First-principles data

Within r²SCAN, Sr$_{5}$O$_{4}$ (I4/m) is found to have a net magnetic moment μ of 0.00 μ_B/atom.
α-CuAgPO$_{4}$ was studied in r²SCAN, where its net magnetic moment μ equals 0.00 μ_B/atom.